Calculated properties

Calculations on monoclinic Sn₅As₄Se [C2/m, No. 12] with r2SCAN yield a mean Bader atomic volume of tin of 22.2 Å^3, a mean Bader atomic volume of arsenic of 26.0 Å^3 and a mean Bader atomic volume of selenium of 27.9 Å^3.